With a learned potential, we obtain for a-Mg0.54Al0.36Si0.1O1.28 a ρ of 2.865 g/cm3, an atomic number density of 85.279 atoms/nm³ and an average coordination number of the cations of 4.540.
Calculations on Nb2Pb2Te (No. 129) with r²SCAN+rVV10 yield a mass density of 9.56 g/cm3, a formation energy with respect to competing phases of 24 meV/atom, an atomization energy per atom of 4.64 eV/atom and a density of states at the Fermi level of 0.54 per eV per atom.
Calculations on PdTe4 (No. 11) with r²SCAN+rVV10 yield a mass density of 7.62 g/cm3, a formation energy with respect to competing phases of 47 meV/atom, an atomization energy per atom of 3.05 eV/atom and a density of states at the Fermi level of 0.50 per eV per atom.
With r2SCAN meta-GGA, we obtain for Ba5SnZn2 (No. 140) a mass density of 4.66 g/cm3.
Calculations on Ca3InSn3 (No. 12) with r2SCAN meta-GGA (remark: elastically unstable) yield a mass density of 4.77 g/cm3.
With r²SCAN+rVV10, we obtain for Ba3O7Sr4 (No. 166) a mass density of 5.56 g/cm3, a formation energy with respect to competing phases of 22 meV/atom and an atomization energy per atom of 5.37 eV/atom.
Calculations on BaYNiO4 (C2/m) with r²SCAN+U yield a mass density of 6.19 g/cm3 and a formation energy with respect to competing phases of 20 meV/atom.
With r2SCAN meta-GGA, we obtain for BaF6Sn (No. 148) a mass density of 5.26 g/cm3, a formation energy with respect to competing phases of -105 meV/atom and an atomization energy per atom of 4.69 eV/atom.
With r²SCAN+D4, we obtain for Ga2S2Si (No. 160) a mass density of 3.59 g/cm3 and a formation energy with respect to competing phases of 19 meV/atom.
Calculations on BeMgP4Si2 (No. 82) with r²SCAN+rVV10 yield a mass density of 2.37 g/cm3, a formation energy with respect to competing phases of 54 meV/atom and an atomization energy per atom of 4.12 eV/atom.
Calculations on a-Ge0.59Ba0.22Al0.13Ti0.06O1.715 with r²SCAN+rVV10 (remark: a learned potential made the glass) yield a ρ of 4.259 g/cm3, a tensile modulus of 53.055 GPa, an average coordination number of the cations of 5.000, a mean bond length ⟨d⟩ of 2.149 Å and an energy of formation of -2.327 eV/atom.
Calculations on amorphous Si66Al26La8 oxynitride with 56% N with r²SCAN+rVV10 (remark: a learned potential made the glass) yield a ρ of 3.312 g/cm3, a tensile modulus of 160.107 GPa, an average coordination number of the cations of 4.304, a mean bond length ⟨d⟩ of 1.861 Å and an energy of formation of -1.996 eV/atom.
With r2SCAN meta-GGA, we obtain for Au2FeZr5 (No. 166) a mass density of 9.40 g/cm3, a formation energy with respect to competing phases of 149 meV/atom, an atomization energy per atom of 5.23 eV/atom and a density of states at the Fermi level of 0.74 per eV per atom.
Calculations on AuLa (No. 62) with r2SCAN meta-GGA yield a mass density of 10.12 g/cm3, a formation energy with respect to competing phases of -73 meV/atom, an atomization energy per atom of 4.56 eV/atom and a density of states at the Fermi level of 0.69 per eV per atom.
With r²SCAN+rVV10, we obtain for CdHg2STe2 (No. 44) a mass density of 7.07 g/cm3, a formation energy with respect to competing phases of 68 meV/atom and an atomization energy per atom of 2.12 eV/atom.
Calculations on amorphous La58Hf42 oxynitride with 30% N with r²SCAN+rVV10 (remark: a learned potential made the glass) yield a ρ of 7.44 g/cm3.